DFT results

[r²SCAN] Y2Sc4Ga3C3 in #15: hull distance = 75 meV per atom, E_coh = 5.28 eV/atom, density of states at the Fermi energy = 0.48 per eV per atom, bare Sommerfeld coefficient = 13.4 mJ/(mol K²), mass density = 4.65 g/cm³
[r²SCAN] Np3(SH)S5 in #36: hull distance = 88 meV per atom, E_coh = 4.94 eV/atom, density of states at the Fermi energy = 0.40 per eV per atom, bare Sommerfeld coefficient = 9.5 mJ/(mol K²), mass density = 6.49 g/cm³, SOC-corrected formation energy = -1.601 eV/atom
[r²SCAN] Ca2Pt2In3Ga in Cm: hull distance = 10 meV per atom, E_coh = 4.02 eV/atom, density of states at the Fermi energy = 0.39 per eV per atom, bare Sommerfeld coefficient = 7.44 mJ/(mol K²), mass density = 8.44 g/cm³, SOC-corrected formation energy = -0.809 eV/atom
[r²SCAN] Rh2VIn in P4/mmm: hull distance = 20 meV per atom, E_coh = 4.95 eV/atom, density of states at the Fermi energy = 0.50 per eV per atom, bare Sommerfeld coefficient = 4.68 mJ/(mol K²), mass density = 10.25 g/cm³